First-principles data

Formula  Symmetry  Method  Result
PtSSe  P-6m2  LDA  cell volume (Z = 2) 109.1 Å³; volume per atom 18.19 Å³
InSc4N5  R3m  SevenNet-0 (machine-learned potential)  unit cell volume (hexagonal axes, 30 atoms) 448.5 Å³
Zr6RuIn2  P-62m  PET-MAD-S 1.6 (machine-learned potential)  unit cell volume 198.4 Å³; number of formula units Z 1
Cd6MnO8  Fm-3m  PBE+U  unit-cell volume (60 atoms) 834.0 Å³; volume per atom 13.90 Å³
La3Si2O  C2/c  r²SCAN  cell volume V (24 atoms) 607.2 Å³
Nb2N3  Pnma  r²SCAN  cell volume V 200.4 Å³; number of atoms in the cell 20
InAl2P3  Cc  r2SCAN+rVV10  volume of the unit cell 525.4 Å³; number of formula units Z 4; volume per atom 21.89 Å³
Ni3PtPd8Tl4  I4/mmm  r²SCAN  unit cell volume 512.0 Å³; number of atoms in the cell 32
A15 Mo3Ga  -  r²SCAN  cell volume V 120.5 Å³; number of atoms in the cell 8
tetrabromostannane  P-43m  rev-vdW-DF2  unit cell volume (Z = 1) 179.8 Å³; volume per atom 35.95 Å³
CsCo2P2  I4/mmm  r²SCAN  volume of the unit cell 196.5 Å³; number of formula units Z 2
Ti4InGeC2  P-6m2  PET-MAD-S 1.6 (machine-learned potential)  unit-cell volume 113.3 Å³; number of formula units Z 1
BiAuOSe  Cmme  HSE06  unit cell volume 312.7 Å³; number of formula units Z 4
CdHg7S6Se2  P3m1  MACE-MPA-0 (machine-learned potential)  unit cell volume 447.5 Å³; number of atoms in the cell 16
SrCoTl4  Cmcm  PBE  volume of the conventional unit cell (24 atoms) 635.3 Å³
HfNb4O8  P63/mmc  r²SCAN  conventional cell volume 314.6 Å³; number of atoms in the cell 26
cubic aluminium antimonide  -  PBE  volume of the unit cell (Z = 4) 241.2 Å³
Rh14IrCu  Amm2  r²SCAN  unit cell volume 437.4 Å³; number of atoms in the cell 32
MoReS4  P-6m2  PBE+D3(BJ)  volume of the unit cell 101.8 Å³; number of formula units Z 1
Pb3Br2F4  I4/mmm  r²SCAN  unit cell volume (18 atoms) 373.5 Å³; volume per atom 20.75 Å³
potassium cuprate(III)  Cmcm  r²SCAN  cell volume V (16 atoms) 279.0 Å³
altaite (lead monotelluride)  -  r²SCAN  volume of the unit cell 279.2 Å³; number of formula units Z 4
sodium thiochromite  P-3m1  r2SCAN-L  cell volume V 70.79 Å³; number of atoms in the cell 4; volume per atom 17.70 Å³
Ti4WV3C4  R3m  PET-OMAD-S (machine-learned potential)  unit cell volume (hexagonal axes) 429.8 Å³; number of formula units Z 3